formula	space group	system	theory	remark	magnetic ions' share of the states at the poorer edge of the gap by DMFT, taken as 0 if there is no gap or a wide band sets it [%]
SmCrCoSi2	P4/nmm, no. 129	double counting: fixed, bands: r2scan, kelvin: 600	r2SCAN+DMFT at 600 K with a fixed double counting	4f levels left out	0.00